According to r2SCAN+U shifted to the HSE06 gap, MnIn(BF4)F2 [C2] has a static index of refraction (electronic only) of 1.52, an electronic contribution to the dielectric constant of 2.32, a 589 nm refractive index of 1.55, an optical anisotropy Δn in the long-wavelength limit of 0.043, a birefringence at 589 nm of 0.048 and an Abbe number of 23.
At the r2SCAN level, a random alloy of Cr1.5Nb0.5GaC [P63/mmc] shows an alloy mixing energy E$_{mix}$ of 38.7 meV atom⁻¹, an interaction parameter Ω of 0.413 eV per shared site, a density of 6.82 g/cm3 and an excess volume relative to Vegard's law of 0.6 %.
At the r2SCAN+U level, Cu2CoSiO5 [C2/m] shows a maximum sphere-projected spin moment of 2.60 μB.
At the r2SCAN level, La$_4$O$_2$Se$_3$ [C2/m, No. 12] shows a volume-normalised absorption cross-section of a small spherical particle in water over 400–700 nm of 8.5 μm²/μm³ and a volume-normalised absorption cross-section of a small spherical particle in water over 700–1350 nm of 20 μm²/μm³.
At the r2SCAN+rVV10 level, CsErZnSe$_3$ [Cmcm, No. 63] shows a shear modulus μ of 20.3 GPa, a Young's modulus of 49.8 GPa, a Poisson's ratio (μ) of 0.23, a density of 5.73 g/cm3, an inverse volume compressibility of 28.8 GPa and a universal anisotropy of 1.0. Measurements on it find a density of 5.66 g/cm³ (orthorhombic, 153 K, X-ray density from lattice parameters).
At the TASK level, Al$_5$P$_2$As$_2$Sb [R3m, No. 160] shows a m$_e$* of 0.32 m₀.
According to r2SCAN+rVV10, GeSiSe3 [P-31m] has a vibrational free energy at 50 K of 32 meV atom⁻¹, a vibrational free energy at 100 K of 27 meV atom⁻¹, a vibrational free energy at 200 K of 5 meV atom⁻¹, a vibrational free energy at 298 K of -27 meV atom⁻¹, a vibrational free energy at 600 K of -168 meV atom⁻¹ and a vibrational free energy at 1000 K of -413 meV atom⁻¹.
According to r2SCAN, the (001) surface of YZnGa2 [Cmcm] has a specific surface energy of 1.24 J/m².
At the r2SCAN+U level, SrUVO$_6$ [P312, No. 149] shows a m$_e$* of 4.60 m₀.
According to r2SCAN, La2PdPtSn4 [Pm] has a shear modulus μ of 32.4 GPa, a Young's modulus of 85.9 GPa, a Poisson's ratio (μ) of 0.33, a density of 8.64 g/cm3, an inverse volume compressibility of 81.4 GPa and a universal anisotropy of 0.46.
At the PET-OMat-S (machine-learned potential) level, CaLaGa4 [Imm2] (remark: doubtful: it relaxed to a cell whose proportions differ from the given one's by over 8%) shows an enthalpy of formation of -0.57 eV/atom.
According to r2SCAN, NaLi$_6$IrO$_6$ [C2/m, No. 12] has a m$_e$* of 11.00 m₀.
According to r2SCAN+rVV10, Tb$_2$PdGe$_2$ [C2/m, No. 12] has a shear modulus μ of 57 GPa and a Young's modulus of 144 GPa.
According to r2SCAN, Ag$_4$BiP$_{10}$ [R3m, No. 160] has a CIE L* of 66, a CIELAB a* of 0.00, a CIELAB b* of -3 and a colour coordinate C* (CIELAB) of 3.
According to r2SCAN+rVV10, Ba$_2$Ca$_3$Sb$_4$ [P2$_1$/c, No. 14] has a calculated minimum direct band gap of 0.73 eV and a calculated band gap with SOC of 0.63 eV.
According to r2SCAN+rVV10, C$_{30}$H$_{44}$S$_4$ [P$\bar{1}$, No. 2] has an enthalpy of formation of -0.10 eV/atom.